formula	space group	system	method	remark	energy of the lowest plasmon for the best-conducting or the mean polarisation [eV]
SiC9	Pnnm	-	r2SCAN+rVV10, for the best-conducting or the mean polarisation	-	0.97
Tm5Mg2S8	I4/mmm	-	r2SCAN, for the best-conducting or the mean polarisation	-	2.06
ZnSc8Hf6N15	C2/m	-	r2SCAN, for the best-conducting or the mean polarisation	-	2.04
KTe2	I4/mmm	-	r2SCAN, for the best-conducting or the mean polarisation	-	4.28
PdCrO2	R-3m	-	r2SCAN, for the best-conducting or the mean polarisation	above a zero of ε1 at 1.65 eV that is too damped to count	10.41
Sc5S6	C2/m	wavelength: 633, thickness: 10	PBEsol, for the best-conducting or the mean polarisation	-	1.82